zinc-blende SiGe; DFT-PBEsol; unit cell volume: 171.6 Å³; number of formula units Z: 4
4H-SiC (P63mc); PET-OMat-S (machine-learned potential); unit cell volume: 83.93 Å³; number of atoms in the cell: 8
scandium aluminum nitride ScAlN2 (P3m1); DFT-PBEsol; unit cell volume: 98.15 Å³; number of atoms in the cell: 8
M-YTaO4; MACE-MPA-0 (machine-learned potential); unit-cell volume: 303.9 Å³; number of formula units Z: 4; volume per atom: 12.66 Å³
Hf3ZrO8 (I-42m); PBE+D3(BJ); cell volume V: 269.0 Å³; number of atoms in the cell: 24
intermetallic WPt4 (I4/m); DFT-PBEsol; unit cell volume: 150.0 Å³; number of formula units Z: 2
barium iridium cobalt boride BaIrCoB2 (I-4m2); DFT-HSE06; volume of the unit cell (Z = 2): 164.5 Å³
beta-HfF4; DFT-r2SCAN; unit-cell volume (60 atoms): 722.4 Å³